Simulation summary

Calculations on lanthanum phosphate (P6₂22, hexagonal) with r2SCAN yield a highest lattice vibrational frequency of 1140 1/cm, a frequency of the highest longitudinal optical (LO) mode at the Γ point of 1139 1/cm, a phonon band centre of 455 1/cm, a Debye characteristic temperature from the first moment of the phonon spectrum of 872 K, a maximum phonon gap of 319 1/cm and a vibrational energy at 0 K of 84.5 meV/atom.